| formula | space group | case | functional | remark | result |
|---|---|---|---|---|---|
| barium magnesium gallium phosphide (Ba2MgGa2P4) | C2/m, monoclinic | substitutional potassium on the barium site (K_Ba), under the most favorable growth conditions for the defect | r2SCAN with HSE06 band edges | Its formation energy is below zero at every Fermi level, so either the crystal takes up this defect in bulk, or a competing phase that would limit it isn't listed | formation energy with Fermi level at valence band top (charge +1) -0.73 eV; formation energy with Fermi level at valence band top (charge -1) 0.42 eV |
| zinc-blende GaAs | - | substitutional lithium on the gallium site (Li_Ga), under the most favorable growth conditions for the defect | r2SCAN with HSE06 band edges | further charges may be stable | formation energy with Fermi level at valence band top (charge 0) 2.20 eV; formation energy with Fermi level at valence band top (charge -1) 2.23 eV; formation energy with Fermi level at valence band top (charge -2) 2.35 eV |
| defect chalcopyrite ZnAl2Te4 | - | interstitial tellurium (Te_i), under the most favorable growth conditions for the defect | r2SCAN+rVV10 with HSE06 band edges | - | formation energy with Fermi level at valence band top (charge -2) 6.88 eV |
| HgCdSeS | R3m, rhombohedral | substitutional lithium on the mercury site (Li_Hg), under the most favorable growth conditions for the defect | r2SCAN+rVV10 with HSE06 band edges | - | formation energy with Fermi level at valence band top (charge 0) 0.60 eV; formation energy with Fermi level at valence band top (charge -1) 0.64 eV |
| half-Heusler YPdSb | - | substitutional oxygen on the antimony site (O_Sb), under the most favorable growth conditions for the defect | r2SCAN with HSE06 band edges | - | formation energy with Fermi level at valence band top (charge +1) 4.27 eV; formation energy with Fermi level at valence band top (charge 0) 4.09 eV; formation energy with Fermi level at valence band top (charge -1) 4.31 eV |
| CdZn4O5 | I-4m2 | Li on Cd's site, in the growth that favours it most | r2SCAN with HSE06 band edges | further charges may be stable | formation energy with Fermi level at valence band top (charge +1) 1.61 eV; formation energy with Fermi level at valence band top (charge 0) 1.43 eV; formation energy with Fermi level at valence band top (charge -1) 1.71 eV |
| coesite (SiO2) | C2/c | C on O's site, site 8f at 0.23 0.35 0.67, in the growth that favours it most | r2SCAN with HSE06 band edges | further charges may be stable | formation energy with Fermi level at valence band top (charge +2) 0.96 eV; formation energy with Fermi level at valence band top (charge +1) 1.62 eV; formation energy with Fermi level at valence band top (charge 0) 3.92 eV; formation energy with Fermi level at valence band top (charge -1) 9.01 eV; formation energy with Fermi level at valence band top (charge -2) 14.01 eV |
| BaMgAsF | P4/nmm, tetragonal | substitutional carbon on the arsenic site (C_As), under the most favorable growth conditions for the defect | r2SCAN with HSE06 band edges | - | formation energy with Fermi level at valence band top (charge 0) 1.94 eV; formation energy with Fermi level at valence band top (charge -1) 3.13 eV |
| Cd4Te3S | Pmm2, orthorhombic | substitutional fluorine on the tellurium site (F_Te), 1c site (0.5, 0, 0.27), most favorable growth conditions for this defect | r2SCAN+rVV10 with HSE06 band edges | - | formation energy with Fermi level at valence band top (charge +1) 0.47 eV; formation energy with Fermi level at valence band top (charge -1) 2.68 eV |
| mercury beryllium sulfide (HgBeS2) | I-42d, tetragonal | substitutional fluorine on the sulfur site (F_S), under the most favorable growth conditions for the defect | r2SCAN with HSE06 band edges | - | formation energy with Fermi level at valence band top (charge +1) 0.01 eV; formation energy with Fermi level at valence band top (charge -1) 3.18 eV; formation energy with Fermi level at valence band top (charge -2) 6.17 eV |
| indium titanium oxide (In2Ti2O7) | C2/m, monoclinic | interstitial oxygen (O_i), under the most favorable growth conditions for the defect | r2SCAN with HSE06 band edges | further charges may be stable | formation energy with Fermi level at valence band top (charge +2) 0.21 eV; formation energy with Fermi level at valence band top (charge +1) 1.05 eV; formation energy with Fermi level at valence band top (charge 0) 2.21 eV; formation energy with Fermi level at valence band top (charge -1) 4.92 eV; formation energy with Fermi level at valence band top (charge -2) 7.57 eV |
| rock-salt BaS | Fm-3m | K on Ba's site, in the growth that favours it most | r2SCAN+rVV10 with HSE06 band edges | further charges may be stable | formation energy with Fermi level at valence band top (charge +1) 1.24 eV; formation energy with Fermi level at valence band top (charge 0) 1.11 eV; formation energy with Fermi level at valence band top (charge -1) 1.59 eV |
| α-BiTaO4 | - | substitutional samarium on the bismuth site (Sm_Bi), under the most favorable growth conditions for the defect | r2SCAN with HSE06 band edges | - | formation energy with Fermi level at valence band top (charge 0) 0.85 eV |
| CuInSeS | Cc, monoclinic | substitutional nitrogen on the sulfur site (N_S), under the most favorable growth conditions for the defect | r2SCAN with HSE06 band edges | - | formation energy with Fermi level at valence band top (charge 0) 3.11 eV; formation energy with Fermi level at valence band top (charge -1) 3.16 eV |
| delafossite CuAlO2 | R-3m, rhombohedral | substitutional fluorine on the oxygen site (F_O), under the most favorable growth conditions for the defect | r2SCAN with HSE06 band edges | - | formation energy with Fermi level at valence band top (charge +1) 0.63 eV; formation energy with Fermi level at valence band top (charge -1) 6.67 eV |
| strontium indium tantalum oxide (Sr2InTaO6) | P21/c, monoclinic | substitutional titanium on the tantalum site (Ti_Ta), under the most favorable growth conditions for the defect | r2SCAN with HSE06 band edges | further charges may be stable | formation energy with Fermi level at valence band top (charge +1) 0.61 eV; formation energy with Fermi level at valence band top (charge 0) 1.46 eV; formation energy with Fermi level at valence band top (charge -1) 2.64 eV; formation energy with Fermi level at valence band top (charge -2) 8.12 eV |
| brannerite CdV2O6 | - | hydrogen at an interstitial site (H_i), under the most favorable growth conditions for the defect | r2SCAN with HSE06 band edges | - | formation energy with Fermi level at valence band top (charge +1) -2.16 eV; formation energy with Fermi level at valence band top (charge 0) 0.28 eV |
| niobium iridium gallium antimonide (Nb2Ir2GaSb) | I-42d, tetragonal | substitutional tellurium on the antimony site (Te_Sb), under the most favorable growth conditions for the defect | r2SCAN with HSE06 band edges | further charges may be stable | formation energy with Fermi level at valence band top (charge +1) -0.38 eV; formation energy with Fermi level at valence band top (charge 0) 0.59 eV |
| fergusonite YNbO4 | - | vacancy on the oxygen sublattice (V_O), Wyckoff site 8f, x = 0.25, y = 0.47, z = 0.2, optimal growth conditions for forming this defect | r2SCAN with HSE06 band edges | further charges may be stable | formation energy with Fermi level at valence band top (charge +2) -5.48 eV; formation energy with Fermi level at valence band top (charge +1) -2.20 eV; formation energy with Fermi level at valence band top (charge 0) 1.64 eV; formation energy with Fermi level at valence band top (charge -1) 6.30 eV |
| CaSi2O5 | P-1 | F on O's site, site 2i at 0.07 0.2 0.39, in the growth that favours it most | r2SCAN with HSE06 band edges | - | formation energy with Fermi level at valence band top (charge +1) -3.06 eV; formation energy with Fermi level at valence band top (charge -1) 7.44 eV |
| ZnAl2GeN4 | I-42m, tetragonal | substitutional silicon on the aluminum site (Si_Al), in equilibrium with the host's decomposition products | r2SCAN with HSE06 band edges | - | formation energy with Fermi level at valence band top (charge +1) -1.83 eV; formation energy with Fermi level at valence band top (charge 0) 2.35 eV |
| AgHg2BS4 | Pmn21 | Hg on Ag's site, in the growth that favours it most | r2SCAN with HSE06 band edges | - | formation energy with Fermi level at valence band top (charge +1) -0.74 eV; formation energy with Fermi level at valence band top (charge -1) 2.26 eV |
| Ag2CdSiTe2Se2 | C2 | Ag vacancy, in the growth that favours it most | r2SCAN+rVV10 with HSE06 band edges | - | formation energy with Fermi level at valence band top (charge 0) 0.57 eV; formation energy with Fermi level at valence band top (charge -1) 0.64 eV |
| SrSn(PO4)2 | C2/c, monoclinic | tin on the strontium site (Sn_Sr), under the most favorable growth conditions for the defect | r2SCAN with HSE06 band edges | further charges may be stable | formation energy with Fermi level at valence band top (charge +2) -2.49 eV; formation energy with Fermi level at valence band top (charge +1) -1.04 eV; formation energy with Fermi level at valence band top (charge 0) 0.47 eV |